Calculated properties

Formula, Symmetry, Method, Remark, Result
niobium platinum selenide (NbPtSe4), P2/m, GFN1-xTB (tight binding), -, cell volume V (Z = 1) 109.4 Å³
GeSi13, Cm, DFT (LDA), -, cell volume V (Z = 2) 551.8 Å³
sodium lithium telluride (NaLiTe), P4/nmm, DFT-PBEsol, -, cell volume V (6 atoms) 147.3 Å³
51R-carborundum, -, SevenNet-0 (machine-learned potential), -, cell volume V (hexagonal axes) 1071 Å³; number of formula units Z 51; volume per atom 10.50 Å³
Pb2ScBiO6, R-3, DFT-HSE06, -, cell volume V (hexagonal axes) 422.8 Å³; number of atoms in the cell 30; volume per atom 14.09 Å³
iron cobalt boride (Fe3CoB3), Pnma, DFT-r2SCAN, -, cell volume V (Z = 4) 238.6 Å³
titanium vanadium nitride (TiVN2), R-3m, DFT-r2SCAN, -, "cell volume V (hexagonal axes, 12 atoms) 108.9 Å³; volume per atom 9.077 Å³"
lutetium lead carbide (Lu3PbC), Pm-3m, DFT-r2SCAN, -, cell volume V 108.2 Å³; number of formula units Z 1; volume per atom 21.63 Å³
ordered Cd0.2Mg0.8S0.8Se0.2, I-4m2, optB86b-vdW, -, cell volume V 478.6 Å³; number of atoms in the cell 20
Ti-Ta-Tc compound TiTaTc2, Fm-3m, DFT-r2SCAN, -, cell volume V 245.9 Å³; number of formula units Z 4
Au-Cu-Sn compound Au3CuSn4, C2/m, DFT-PBEsol, -, cell volume V (Z = 2) 343.2 Å³; volume per atom 21.45 Å³
CrNaSiO4, P2_13, PBE+U, -, cell volume V 435.4 Å³; number of formula units Z 4
cobalt palladium niobium telluride (Co2PdNb4Te12), C2/m, r2SCAN+rVV10, -, cell volume V 990.3 Å³; number of formula units Z 2
barium iridium arsenide (BaIrAs2), R-3m, optB88-vdW, -, cell volume V (hexagonal axes) 277.0 Å³; number of atoms in the cell 12
CrKP2S7, C2, DFT-PBE, -, cell volume V (22 atoms) 553.5 Å³
ordered Mg0.4Cd0.2Zn0.4Se, I-4m2, r2SCAN+rVV10, -, cell volume V (20 atoms) 499.8 Å³
barium zirconium titanium oxide (Ba3ZrTi2O9), P-3m1, DFT-PBEsol, -, cell volume V 197.5 Å³; number of formula units Z 1
GST-124, R3m, r2SCAN+rVV10, -, "cell volume V (hexagonal axes, 21 atoms) 662.5 Å³; volume per atom 31.55 Å³"
La3O4Br, P4/mmm, DFT-r2SCAN, -, cell volume V 160.7 Å³; number of formula units Z 1; volume per atom 20.08 Å³
GaAlSSe2, P4_3, DFT-HSE06, -, cell volume V (20 atoms) 553.8 Å³
thallium indium sulfide-III, -, DFT (LDA), -, cell volume V (Z = 2) 182.2 Å³; volume per atom 22.77 Å³
Nd2Te3, Pnma, revPBE+D3, -, cell volume V 623.2 Å³; number of formula units Z 4
ScPt2Zn3, P6/mmm, r2SCAN+D3(BJ), -, cell volume V 95.05 Å³; number of atoms in the cell 6
AlGaAgNaO4, P2/m, r2SCAN+rVV10, -, cell volume V (16 atoms) 168.8 Å³
Bi5Sb3Se12, Pm, DFT-r2SCAN, -, cell volume V (Z = 1) 588.9 Å³; volume per atom 29.45 Å³
Fe-Co-Ni compound Fe3CoNi, Cmcm, PET-OMat-S (machine-learned potential), -, cell volume V (Z = 4) 227.4 Å³
hafnium tungsten vanadium oxide (HfW2VO8), Pmm2, DFT-PBEsol, doubtful, cell volume V (Z = 1) 209.9 Å³
ScPdPt2, P4/mmm, DFT-r2SCAN, -, cell volume V 62.88 Å³; number of atoms in the cell 4
barium yttrium sulfide (BaY2S4), Cmcm, r2SCAN+rVV10, -, cell volume V 717.9 Å³; number of atoms in the cell 28
Eu-Co-Ag compound Eu2CoAg, P4/mmm, DFT-PBEsol, doubtful, cell volume V (4 atoms) 87.50 Å³; volume per atom 21.88 Å³
niobium monophosphide, I4_1md, DFT-r2SCAN, -, cell volume V 128.9 Å³; number of atoms in the cell 8
SrCa2O6, C2/c, r2SCAN+rVV10, -, cell volume V (36 atoms) 476.3 Å³; volume per atom 13.23 Å³